Simulation summary

At the HSE06 with spin–orbit coupling level, monoclinic BiSbTe3 (P2/m) shows an effective mass of electrons of 0.15 mₑ.